Task: estimate the PBE+U result for W2FeCsO8 [P-3c1, trigonal] (remark: another spin order may be lower).
Answer: total magnetic moment per formula unit 5.00 μB

Q: What does r2SCAN give for ZnPtSb [F-43m, cubic]?
A: The total magnetic moment per formula unit is 0.00 μB.

Task: estimate the r2SCAN result for Fe4VHf3 [P4/mmm, tetragonal] (remark: doubtful).
Answer: total magnetic moment per formula unit 2.29 μB

Task: estimate the r²SCAN+rVV10 result for Cs2O [Pn-3m].
Answer: total magnetic moment per formula unit 0.00 μB

Task: estimate the r²SCAN+rVV10 result for CdCa2SrO4 [Cmmm, orthorhombic].
Answer: total magnetic moment per formula unit 0.00 μB

Task: estimate the PBE+U result for Cs2Co2ZnO4 [C2/c].
Answer: total magnetic moment per formula unit 0.00 μB

Task: estimate the r2SCAN result for RuPr3I3 [P21/m, monoclinic] (remark: 4f moments left out).
Answer: total magnetic moment per formula unit 0.00 μB

Task: estimate the r2SCAN result for CoFeLi2O4 [I-4m2, tetragonal] (remark: other calculations of this phase find no net moment).
Answer: total magnetic moment per formula unit 4.83 μB

Q: What does HSE06 give for TiBiRu2O6 [R3] (remark: another spin order may be lower)?
A: The total magnetic moment per formula unit is 1.0 μB.

Task: estimate the r2SCAN result for γ′-tetracobalt nitride.
Answer: total magnetic moment per formula unit 6.77 μB

Q: What does r2SCAN give for RuCo47Si23B [Pm, monoclinic]?
A: The total magnetic moment per formula unit is 38.21 μB.

Q: What does r2SCAN give for BeCaO2 [P3121, trigonal]?
A: The total magnetic moment per formula unit is 0.00 μB.

Q: What does r²SCAN+rVV10 give for IrThGe3 [I4mm, tetragonal]?
A: The total magnetic moment per formula unit is 0.00 μB.

Q: What does r²SCAN+rVV10 give for boron bismuthide (BBi) [F-43m, cubic]?
A: The total magnetic moment per formula unit is 0.00 μB.

Task: estimate the LDA+U result for RhBaSiO6 [P312, trigonal] (remark: another spin order may be lower).
Answer: total magnetic moment per formula unit 0.95 μB

Task: estimate the PBEsol+SOC result for MnAu2 [I4/mmm].
Answer: total magnetic moment per formula unit 3.93 μB

Task: estimate the r2SCAN result for BeAg2SiSe4 [Pmn21, orthorhombic].
Answer: total magnetic moment per formula unit 0.00 μB

Task: estimate the r²SCAN+D4 result for Sb2OCl8 [C2/m, monoclinic].
Answer: total magnetic moment per formula unit 0.00 μB

Task: estimate the r²SCAN+D4 result for Y2ONCl [P3m1, trigonal].
Answer: total magnetic moment per formula unit 0.00 μB

Q: What does WC give for Ag2Mo [Immm, orthorhombic] (remark: another spin order may be lower)?
A: The total magnetic moment per formula unit is 0.66 μB.

Q: What does PBE give for CrMgO3 [Pm-3m, cubic] (remark: another spin order may be lower)?
A: The total magnetic moment per formula unit is 2.0 μB.

Q: What does r2SCAN give for Re2TaTi [P4/mmm, tetragonal]?
A: The total magnetic moment per formula unit is 0.00 μB.

Q: What does PBEsol give for strontium lutetium oxide (SrLu2O4) [Pnma, orthorhombic]?
A: The total magnetic moment per formula unit is 0.00 μB.

Task: estimate the r2SCAN result for ScGeNbO6 [C2/c, monoclinic].
Answer: total magnetic moment per formula unit 0.00 μB

Q: What does PBEsol give for Al5Fe6Mn [Cmmm, orthorhombic] (remark: other calculations of this phase find no net moment)?
A: The total magnetic moment per formula unit is 4.49 μB.

Task: estimate the r²SCAN+rVV10 result for La10Te9 [P4/m, tetragonal].
Answer: total magnetic moment per formula unit 0.00 μB

Q: What does r2SCAN give for CuYCaAs2 [P63mc, hexagonal]?
A: The total magnetic moment per formula unit is 0.00 μB.

Task: estimate the rev-vdW-DF2 result for W10O29 [P2/m].
Answer: total magnetic moment per formula unit 0.00 μB

Q: What does PBE+U give for V4O3F9 [C2, monoclinic] (remark: other calculations of this phase find no net moment)?
A: The total magnetic moment per formula unit is 4.99 μB.

Q: What does r²SCAN+rVV10 give for MgCd4O5 [R-3m]?
A: The total magnetic moment per formula unit is 0.00 μB.

Task: estimate the r2SCAN result for GaRuO4 [Cmmm].
Answer: total magnetic moment per formula unit 0.00 μB

Q: What does r2SCAN give for NiCu3Pd4Mn [Fmm2, orthorhombic] (remark: another spin order may be lower)?
A: The total magnetic moment per formula unit is 5.43 μB.